Simulation summary

DFT (r2SCAN) run on K2MgH4 [#139] finished: highest polar longitudinal frequency = 1249 cm-1